DFT results

We ran r2SCAN+rVV10 on the (110) surface of Pb2IBrF2 in P4/nmm and found that its surface IE (semilocal DFT) is 6.10 eV and its surface electron affinity (semilocal DFT) is 3.78 eV. When the (1 0 0) surface plane of Cs1 Cu1 O1 in Cmcm, orthorhombic (atoms: as cut) is calculated with DFT-r2SCAN, the surface IE (semilocal DFT) is 2.82 eV and the surface electron affinity (semilocal DFT) is 1.38 eV. When the (10-12) surface plane of Ca4 O9 Ta2 in P-3c1, trigonal is calculated with DFT-r2SCAN, the surface IE (semilocal DFT) is 5.88 eV and the surface electron affinity (semilocal DFT) is 0.76 eV. When the (0001) surface plane of Cl1 Ga1 H1 P1 in P-3m1, trigonal is calculated with r2SCAN+rVV10, the surface IE (semilocal DFT) is 7.82 eV and the surface electron affinity (semilocal DFT) is 5.58 eV. We ran DFT-r2SCAN on the (0 1 -1) surface plane of Al5 Ba2 Li1 Mg2 N8 in P-1, triclinic and found that its surface IE (semilocal DFT) is 2.47 eV and its surface electron affinity (semilocal DFT) is -0.36 eV.